Calculated properties

r²SCAN with HSE06 band edges run on Mg2AsN3 in Cmc21, Mg vacancy, in equilibrium with the phases into which the crystal would decompose (remark: further charges may be stable) finished: ΔEf(q = 0) with the Fermi energy at the VBM = 4.81 eV, ΔEf(q = -1) with the Fermi energy at the VBM = 6.57 eV, ΔEf(q = -2) with the Fermi energy at the VBM = 8.43 eV
r²SCAN with HSE06 band edges run on monoclinic Cu2CdGeSeS3 in Cm, No. 8, V_Cd center, in the growth regime where the defect forms most readily (remark: further charges may be stable) finished: ΔEf(q = 0) with the Fermi energy at the VBM = 1.91 eV, ΔEf(q = -2) with the Fermi energy at the VBM = 2.47 eV
r²SCAN+rVV10 with HSE06 band edges run on cubic In4AsP3 in P-43m, No. 215, V_In center, in the growth regime where the defect forms most readily finished: ΔEf(q = +3) with the Fermi energy at the VBM = 1.85 eV, ΔEf(q = +2) with the Fermi energy at the VBM = 2.16 eV, ΔEf(q = +1) with the Fermi energy at the VBM = 2.10 eV, ΔEf(q = 0) with the Fermi energy at the VBM = 3.03 eV, ΔEf(q = -2) with the Fermi energy at the VBM = 4.66 eV, ΔEf(q = -3) with the Fermi energy at the VBM = 5.52 eV
r²SCAN with HSE06 band edges run on triclinic MgMo3S4 in P-1, No. 2, Cl_S center, 2i site, fractional coordinates 0.21, 0.67, 0.2, growth regime where this defect forms most readily finished: ΔEf(q = +1) with the Fermi energy at the VBM = 0.57 eV
r²SCAN+rVV10 with HSE06 band edges run on Ba3Si2As4 in C2/c, O on As's site, site 8f at 0.24 0.43 0.25, in the growth that favours it most finished: ΔEf(q = +1) with the Fermi energy at the VBM = 0.76 eV, ΔEf(q = 0) with the Fermi energy at the VBM = 2.06 eV, ΔEf(q = -1) with the Fermi energy at the VBM = 3.89 eV
r²SCAN with HSE06 band edges run on tetragonal Zn2SnSiAs4 in I-4, No. 82, Ni_Sn center, in the growth regime where the defect forms most readily (remark: further charges may be stable) finished: ΔEf(q = 0) with the Fermi energy at the VBM = 1.80 eV, ΔEf(q = -1) with the Fermi energy at the VBM = 2.08 eV, ΔEf(q = -2) with the Fermi energy at the VBM = 3.02 eV, ΔEf(q = -3) with the Fermi energy at the VBM = 4.72 eV
r²SCAN+rVV10 with HSE06 band edges run on orthorhombic Sr2SnS4 in Ama2, No. 40, Sn_S center, growth environment most conducive to this defect, lattice site 8c (0.05, 0.27, 0.16) finished: ΔEf(q = -2) with the Fermi energy at the VBM = 8.68 eV
r²SCAN with HSE06 band edges run on stannite-type Cu2HgGeS4, F_S center, in the growth regime where the defect forms most readily finished: ΔEf(q = +1) with the Fermi energy at the VBM = 0.42 eV, ΔEf(q = -1) with the Fermi energy at the VBM = 2.29 eV, ΔEf(q = -2) with the Fermi energy at the VBM = 3.79 eV